DFT results

When LiMgN (No. 131) is calculated with revTPSS, the cell volume V (6 atoms) is 69.51 Å³ and the volume per atom is 11.58 Å³.
We ran DFT (r2SCAN) on Y8CP3S4 (No. 166) and found that its cell volume V (hexagonal axes, 48 atoms) is 1025 Å³.
We ran SevenNet-l3i5 (machine-learned potential) on Ca2MgTeO6 (No. 225) and found that its volume of the unit cell is 490.5 Å³ and its number of formula units Z is 4.
We ran DFT (PBE) on ordered In0.2Ga0.8Sb (No. 160) and found that its unit cell volume (hexagonal axes, 30 atoms) is 951.8 Å³.